DFT results

| crystal | space group | method | modulus of rigidity (G) [GPa] | Young's modulus E [GPa] |
|---|---|---|---|---|
| YMgCo2Ni2 | Imm2 | DFT-r2SCAN | 49 | 129 |